Computed values

Task: estimate the r2SCAN with spin–orbit coupling result for Ti2CrRh (space group P4/mmm).
Answer: Ti orbital magnetic moment (spin quantization axis along c) -0.009 μB, Rh orbital magnetic moment (spin quantization axis along c) 0.008 μB, local orbital moment on Ti for spin quantisation along the a axis -0.004 μB and local orbital moment on Rh for spin quantisation along the a axis 0.008 μB

Q: What does LAK give for AcAs (space group Fm-3m, No. 225)?
A: The total magnetic moment per atom is 0.00 μ_B/atom.